First-principles data

PET-OMat-S (machine-learned potential) gives Mg3AuCu2 (space group P-3m1) a unit cell volume of 98.39 Å³ and a number of atoms in the cell of 6.